[r²SCAN] ZnAc2O4 (No. 139): cell volume = 208.3 Å³, number of atoms in the cell = 14